First-principles data

Calculations on Rb2PuCl5 (Pnma) with r2SCAN+rVV10 yield a bulk-to-shear modulus ratio of 1.86, a speed of sound (longitudinal) of 3.01 km/s, a shear sound velocity of 1.68 km/s, a Debye-averaged speed of sound of 1.87 km/s, a Debye temperature (Θ_D) of 181 K and a minimum lattice thermal conductivity κ_min of 0.38 W/m-K.
With r2SCAN, we obtain for Na2PdCl4 (P4/ncc, No. 130) a bulk-to-shear modulus ratio of 2.21, a speed of sound (longitudinal) of 3.30 km/s, a shear sound velocity of 1.75 km/s, a Debye-averaged speed of sound of 1.96 km/s, a Debye temperature (Θ_D) of 201 K and a minimum lattice thermal conductivity κ_min of 0.45 W/m-K.
Calculations on Sr2Au3Al4Sn (P-4m2, No. 115) with r2SCAN (remark: metallic, and in good metals electrons carry most of the heat) yield a bulk-to-shear modulus ratio of 2.44, a speed of sound (longitudinal) of 3.97 km/s, a shear sound velocity of 2.04 km/s, a Debye-averaged speed of sound of 2.29 km/s, a Debye temperature (Θ_D) of 244 K and a minimum lattice thermal conductivity κ_min of 0.57 W/m-K.
With r2SCAN, we obtain for YPdSi2 (Pnma) (remark: metallic, and in good metals electrons carry most of the heat) a bulk-to-shear modulus ratio of 1.79, a speed of sound (longitudinal) of 6.01 km/s, a shear sound velocity of 3.40 km/s, a Debye-averaged speed of sound of 3.78 km/s, a Debye temperature (Θ_D) of 432 K and a minimum lattice thermal conductivity κ_min of 1.1 W/m-K.
With r2SCAN, we obtain for La3Mg5 (Cmmm, No. 65) (remark: metallic, and in good metals electrons carry most of the heat) a bulk-to-shear modulus ratio of 1.81, a speed of sound (longitudinal) of 3.97 km/s, a shear sound velocity of 2.24 km/s, a Debye-averaged speed of sound of 2.49 km/s, a Debye temperature (Θ_D) of 240 K and a minimum lattice thermal conductivity κ_min of 0.49 W/m-K.
With r2SCAN, we obtain for SrCaCu2Ga2 (P-3m1, No. 164) (remark: metallic, and in good metals electrons carry most of the heat) a bulk-to-shear modulus ratio of 2.70, a speed of sound (longitudinal) of 3.89 km/s, a shear sound velocity of 1.94 km/s, a Debye-averaged speed of sound of 2.17 km/s, a Debye temperature (Θ_D) of 231 K and a minimum lattice thermal conductivity κ_min of 0.55 W/m-K.
With r2SCAN, we obtain for CaMg2Pd2 (P4/mbm) (remark: metallic, and in good metals electrons carry most of the heat) a bulk-to-shear modulus ratio of 2.68, a speed of sound (longitudinal) of 4.46 km/s, a shear sound velocity of 2.22 km/s, a Debye-averaged speed of sound of 2.50 km/s, a Debye temperature (Θ_D) of 278 K and a minimum lattice thermal conductivity κ_min of 0.69 W/m-K.
With r2SCAN, we obtain for Sm3NiAlS7 (P6_3, No. 173) a bulk-to-shear modulus ratio of 1.88, a speed of sound (longitudinal) of 4.78 km/s, a shear sound velocity of 2.66 km/s, a Debye-averaged speed of sound of 2.97 km/s, a Debye temperature (Θ_D) of 319 K and a minimum lattice thermal conductivity κ_min of 0.73 W/m-K.
With r2SCAN+U, we obtain for Ba3ZnFe2O9 (P-3m1, No. 164) a bulk-to-shear modulus ratio of 1.90, a speed of sound (longitudinal) of 5.80 km/s, a shear sound velocity of 3.23 km/s, a Debye-averaged speed of sound of 3.59 km/s, a Debye temperature (Θ_D) of 460 K and a minimum lattice thermal conductivity κ_min of 1.3 W/m-K.
With r2SCAN+U+rVV10, we obtain for C6H20CoN2O12 (P-1, No. 2) a bulk-to-shear modulus ratio of 3.30, a speed of sound (longitudinal) of 4.46 km/s, a shear sound velocity of 2.07 km/s, a Debye-averaged speed of sound of 2.33 km/s, a Debye temperature (Θ_D) of 347 K and a minimum lattice thermal conductivity κ_min of 1.2 W/m-K.
Calculations on BaAgZn3 (Fmm2, No. 42) with r2SCAN (remark: metallic, and in good metals electrons carry most of the heat) yield a bulk-to-shear modulus ratio of 4.74, a speed of sound (longitudinal) of 3.11 km/s, a shear sound velocity of 1.26 km/s, a Debye-averaged speed of sound of 1.43 km/s, a Debye temperature (Θ_D) of 151 K and a minimum lattice thermal conductivity κ_min of 0.39 W/m-K.
With r2SCAN, we obtain for BaWO3(SeO3) (P2_1/c, No. 14) a bulk-to-shear modulus ratio of 2.00, a speed of sound (longitudinal) of 4.01 km/s, a shear sound velocity of 2.20 km/s, a Debye-averaged speed of sound of 2.45 km/s, a Debye temperature (Θ_D) of 296 K and a minimum lattice thermal conductivity κ_min of 0.77 W/m-K.
Calculations on IrPd3As8 (R-3) with r2SCAN (remark: metallic, and in good metals electrons carry most of the heat) yield a bulk-to-shear modulus ratio of 2.32, a speed of sound (longitudinal) of 4.95 km/s, a shear sound velocity of 2.59 km/s, a Debye-averaged speed of sound of 2.89 km/s, a Debye temperature (Θ_D) of 328 K and a minimum lattice thermal conductivity κ_min of 0.82 W/m-K.
Calculations on Y4Pd3Ga (Pmm2, No. 25) with r2SCAN (remark: metallic, and in good metals electrons carry most of the heat) yield a bulk-to-shear modulus ratio of 3.14, a speed of sound (longitudinal) of 4.18 km/s, a shear sound velocity of 1.97 km/s, a Debye-averaged speed of sound of 2.22 km/s, a Debye temperature (Θ_D) of 234 K and a minimum lattice thermal conductivity κ_min of 0.56 W/m-K.
With r2SCAN, we obtain for Mg2Ni2Al (Immm, No. 71) (remark: metallic, and in good metals electrons carry most of the heat) a bulk-to-shear modulus ratio of 2.14, a speed of sound (longitudinal) of 6.00 km/s, a shear sound velocity of 3.22 km/s, a Debye-averaged speed of sound of 3.59 km/s, a Debye temperature (Θ_D) of 433 K and a minimum lattice thermal conductivity κ_min of 1.1 W/m-K.
Calculations on PaCl5 (C2/c) with r2SCAN+rVV10 yield a bulk-to-shear modulus ratio of 1.62, a speed of sound (longitudinal) of 2.51 km/s, a shear sound velocity of 1.46 km/s, a Debye-averaged speed of sound of 1.62 km/s, a Debye temperature (Θ_D) of 155 K and a minimum lattice thermal conductivity κ_min of 0.31 W/m-K.